Computed values

We ran SevenNet-l3i5 (machine-learned potential) on Li2PbO2 in C2/c (remark: doubtful: it relaxed to a cell whose proportions differ from the given one's by over 8%) and found that its volume of the conventional unit cell is 298.6 Å³ and its number of formula units Z is 4.
When SnGeSi5C5 in Cm is calculated with GFN1-xTB (tight binding), the cell volume (24 atoms) is 404.0 Å³.
When CH5NO2 in Pc is calculated with DFT (LDA), the unit-cell volume (18 atoms) is 140.9 Å³.
We ran DFT-HSE06 on SnAl4SiS2 in I-4 and found that its cell volume V is 369.7 Å³ and its number of atoms in the cell is 16.
We ran DFT-r2SCAN on triiron silicide (Fe3Si) in P4/mmm and found that its unit-cell volume is 45.92 Å³ and its number of atoms in the cell is 4.
When Al2NP in R3m is calculated with DFT-PBE, the volume of the unit cell (hexagonal axes) is 183.4 Å³ and the number of formula units Z is 3.
We ran DFT-PBE on β-nickel monoaluminide and found that its cell volume is 24.24 Å³ and its number of formula units Z is 1.
When zirconia (ZrO2) in Pbcn is calculated with DFT-r2SCAN, the unit cell volume (Z = 4) is 149.4 Å³.
We ran rev-vdW-DF2 on NbTlOBr4 in C2 and found that its unit cell volume is 380.9 Å³ and its number of atoms in the cell is 14.
We ran DFT-HSE06 on W2MoRu in Fm-3m and found that its unit cell volume (Z = 4) is 241.9 Å³ and its volume per atom is 15.12 Å³.
When NiCo2Mn in P4/mmm is calculated with DFT-r2SCAN (remark: doubtful: it relaxed to a cell whose proportions differ from the given one's by over 8%), the cell volume (Z = 1) is 46.02 Å³.
We ran DFT-PBEsol on Al2GaInSb4 in Cm and found that its unit cell volume is 482.7 Å³ and its number of formula units Z is 2.
We ran DFT-r2SCAN on HfAl2BaO6 in P4/mmm and found that its volume of the unit cell is 104.2 Å³ and its number of formula units Z is 1.
When CoMnGe in I4mm is calculated with HISS (remark: doubtful: it relaxed to a cell whose proportions differ from the given one's by over 8%), the cell volume V is 85.13 Å³, the number of formula units Z is 2 and the volume per atom is 14.19 Å³.
We ran DFT-PBEsol on AuRb3C4N4 in R3c and found that its cell volume V (hexagonal axes, Z = 6) is 1591 Å³ and its volume per atom is 22.09 Å³.
We ran r2SCAN+D4 on yttrium monochloride (YCl) in R-3m and found that its cell volume V (hexagonal axes) is 337.2 Å³ and its number of atoms in the cell is 12.
We ran DFT-r2SCAN on Zr4SiGe7 in Cm and found that its cell volume V (24 atoms) is 433.5 Å³ and its volume per atom is 18.06 Å³.
We ran PET-MAD-S 1.6 (machine-learned potential) on Sn2Ge3Te5 in Cm and found that its unit cell volume is 600.4 Å³ and its number of formula units Z is 2.
We ran DFT-PBEsol on rock-salt indium nitride in Fm-3m and found that its unit cell volume (Z = 4) is 100.4 Å³ and its volume per atom is 12.55 Å³.
When AlB2-type niobium diboride in P6/mmm is calculated with DFT-r2SCAN, the conventional cell volume is 27.69 Å³ and the number of formula units Z is 1.
When ε-FeSi-type nickel monosilicide is calculated with MACE-MPA-0 (machine-learned potential), the unit cell volume is 89.61 Å³ and the number of formula units Z is 4.
When neodymium orthoferrite (NdFeO3) in Pnma is calculated with BEEF-vdW, the conventional cell volume is 245.8 Å³ and the number of formula units Z is 4.
When In4Se3S2 in C2/m is calculated with BEEF-vdW, the conventional cell volume is 472.5 Å³ and the number of formula units Z is 2.
We ran PBE+D3(BJ) on Mo4S3Se5 in P3m1 and found that its volume of the unit cell is 224.7 Å³, its number of atoms in the cell is 12 and its volume per atom is 18.73 Å³.
We ran r2SCAN+rVV10 on GaInSe3 in P6_1 and found that its volume of the conventional unit cell (30 atoms) is 796.2 Å³.
We ran SevenNet-0+D3(BJ) (machine-learned potential) on anatase titanium dioxide and found that its unit cell volume (Z = 4) is 138.2 Å³.
We ran r2SCAN+rVV10 on C20H11ClN2O3 in P-1 and found that its cell volume V is 740.0 Å³ and its number of formula units Z is 2.
When Pd2SeS in P4_2 is calculated with r2SCAN+rVV10, the conventional cell volume is 296.0 Å³ and the number of formula units Z is 4.
We ran r2SCAN+U on 4H-barium manganite in P6_3/mmc and found that its volume of the conventional unit cell (Z = 4) is 254.8 Å³ and its volume per atom is 12.74 Å³.
When InIrLa in Pnma is calculated with DFT-r2SCAN, the conventional cell volume is 277.9 Å³, the number of atoms in the cell is 12 and the volume per atom is 23.16 Å³.
When cobalt tellurite (CoTeO3) in Pnma is calculated with r2SCAN+U+rVV10, the cell volume (Z = 4) is 239.2 Å³.
When BeSrPH in P3m1 is calculated with DFT (LDA), the unit cell volume is 57.18 Å³ and the number of formula units Z is 1.